crystal  symmetry  case  theory  3rd-order/2nd-order force ratio in percent for thermal displacements with classical statistics  four-phonon scattering as a percentage of all scattering of heat-carrying phonons  Wigner coherence term as a percentage of total κ$_L$
Cd$_2$OS  I$\bar{4}$2d, tetragonal  300 K  DFT (r2SCAN)  25  20  2
ZnV$_3$O$_7$  P$\bar{1}$, triclinic  300 K  r2SCAN+U  17  10  31
Er$_2$Be$_2$GeO$_7$  P$\bar{4}$2$_1$m, tetragonal  600 K  DFT (r2SCAN)  21  16  28
Sm3SbO3  C2/m  at 600 K  DFT (r2SCAN)  24  15  22
sulvanite-type Cu$_3$VTe$_4$  -  600 K  r2SCAN+rVV10  28  20  2
FeTaTe$_3$  P2$_1$/m, monoclinic  300 K  r2SCAN+rVV10  18  4  1
BaPtTeO$_6$  P312, trigonal  600 K  DFT (r2SCAN)  19  11  6
Ba3NiSb2O9  P63/mmc  at 600 K  r2SCAN+U  22  28  37